Within r2SCAN+rVV10, rock-salt NaBr (Fm-3m) is found to have an average electron effective mass of 0.33 m₀.
Within GGA-PBEsol, KScS2 (P-3m1) is found to have an average electron effective mass of 0.77 m₀.
Within r2SCAN+rVV10, Tl3Sc3NpSe8 (R-3m) is found to have an average electron effective mass of 4.20 m₀.
Within r²SCAN, W2CeBaN6 (No. 38) is found to have an average electron effective mass of 0.27 m₀.
ZrPb2O2Se2 (No. 139) was studied in r²SCAN, where its average electron effective mass equals 0.30 m₀.
Sn3HfS6Se2 (No. 12) was studied in r²SCAN, where its average electron effective mass equals 0.42 m₀.
HfLa3Tl3S8 (No. 166) was studied in r2SCAN+rVV10, where its average electron effective mass equals 0.72 m₀.
Within r2SCAN+rVV10, SeF (P1) is found to have an average electron effective mass of 1.40 m₀.
Within GGA-PBEsol, InGaF4 (No. 15) is found to have an average electron effective mass of 0.53 m₀.
Sc2(SeO3)3·3H2O (R3c) was studied in r²SCAN, where its average electron effective mass equals 7.20 m₀.
C10H12O8 (No. 2) (pressure: 4 GPa) was studied in r2SCAN+D3(BJ), where its average electron effective mass equals 3.77 m₀.
Bi2PrO4I (No. 123) was studied in r²SCAN, where its average electron effective mass equals 0.25 m₀.